First-principles data

We ran r2SCAN+rVV10 with HSE06 band edges on a hexagonal WN(0001) contact to hexagonal MgTe(11-20) (remark: this method failed a lab check: a barrier's change between two metals on one substrate) and found that its n-type Schottky barrier height is 0.76 eV and its p-type Schottky barrier height is 2.35 eV.
When YAlTe2Cl2 (#13) is calculated with DFT (r2SCAN), the net magnetization is 0.00 μB per atom.
When the (42-1) Sr3Zr4Sn(AsO4)8 surface (#8) is calculated with DFT (r2SCAN) (remark: perhaps lowered by a distortion), the surface energy γ is 0.63 J m⁻².
We ran DFT (r2SCAN) on Ca2Ni3Ga (#194) and found that its Ca 3d PDOS at EF (states/eV/Ca atom) is 0.36, its Ni 3d PDOS at EF (states/eV/Ni atom) is 0.51, its Ga 4s PDOS at EF (states/eV/Ga atom) is 0.056 and its Ga 4p PDOS at EF (states/eV/Ga atom) is 0.61.